Within r2SCAN, Gd2US5 (001) (space group Pnma, no. 62) (top layer S, then S and 2 S, from the bulk band edges) is found to have a surface electron affinity of 4.90 eV.
Within r2SCAN, Mo2Rh6Pt (space group Fmmm, no. 69) is found to have a states at the Fermi level of 0.95 per eV per atom.
Within r²SCAN+rVV10, Pa6P2Te3S (space group C2/m, no. 12) is found to have a states at Fermi level with spin-orbit coupling of 1.71 per eV per atom.
Ba2CaCuNi2F14 (space group Cc, no. 9) was studied in HSE06, where its sizes of the largest moments within atomic spheres (Ni) equals 1.66 μB, its sizes of the largest moments within atomic spheres (Cu) equals 1.24 μB and its sizes of the largest moments within atomic spheres (F) equals 0.12 μB.
Within HSE06, Ta2Mn (space group I4/mcm, no. 140) is found to have a formation energy of 0.33 eV/atom.
NbMoAs2 (10-1) (space group P21/m, no. 11) was studied in r2SCAN, where its work function equals 4.53 eV.
Within r2SCAN, La3Au2N (space group Cmcm, no. 63) is found to have a resistivity times mean free path along worst axis of 67.3 ×10⁻¹⁶ Ω m².
Within r2SCAN, SrScPt2Zn (space group I-4m2, no. 119) is found to have a states at the Fermi level per eV per atom of its element (Sr 4d) of 0.35, a states at the Fermi level per eV per atom of its element (Sc 3d) of 0.69, a states at the Fermi level per eV per atom of its element (Pt 5d) of 0.12 and a states at the Fermi level per eV per atom of its element (Zn 3d) of 0.009.